Computed values

| Crystal | Symmetry | Theory | Remark | Mixing enthalpy with respect to Fm-3m Li2O and Fm-3m Rb2O [meV per atom] |
|---|---|---|---|---|
| RbLi7O4 | P-43m | RPA@r2SCAN | doubtful: the cell and its end members may not have kept one structure | 317.4 |